DFT results

When A15 Mo3Pt is calculated with AM05, the unit-cell volume is 121.8 Å³ and the number of atoms in the cell is 8. We ran r2SCAN on β-NaS (P63/mmc) and found that its unit-cell volume is 174.0 Å³ and its number of atoms in the cell is 8. When Ru2GaP (P21) is calculated with PET-OMAD-S (machine-learned potential), the unit-cell volume is 107.9 Å³, the number of formula units Z is 2 and the volume per atom is 13.48 Å³. When tetragonal Ti4CAs (I-4m2, no. 119) is calculated with PBEsol, the unit-cell volume (Z = 2) is 194.1 Å³.